hexagonal elpasolite Cs2NaGaF6; r2SCAN; cell volume V (hexagonal axes): 1013 Å³; number of formula units Z: 6
h-GaTe; LDA; unit cell volume (8 atoms): 234.7 Å³